| formula | symmetry | case | method | volume [Å³ per atom] |
|---|---|---|---|---|
| Cu₂Cd₀.₇₅Mn₀.₂₅SiS₄ | #31 | configurationally random alloy | r2SCAN | 18.9 |